Q: What does r2SCAN give for Ga₇N₂P₂Sb₃ (R3m, no. 160)?
A: The conventional cell volume (hexagonal axes, Z = 3) is 885.3 Å³ and the volume per atom is 21.08 Å³.

Q: What does r2SCAN give for LaLuF₆ (P2/m, no. 10)?
A: The unit cell volume is 126.2 Å³ and the number of atoms in the cell is 8.